First-principles data

PbBr3 (space group C2/m, monoclinic)
functional: r2SCAN+rVV10
hole band mass in a direction inclined at 16° to [100]: 1.2 m_e
hole effective mass along the b axis: 2.5 m_e
m* of holes at 16° from the normal to (001): 9.8 m_e

RbNdSeS (space group R3m, rhombohedral)
functional: r2SCAN+rVV10
m_h* (ab plane): 0.61 m_e
hole effective mass along c: 3.6 m_e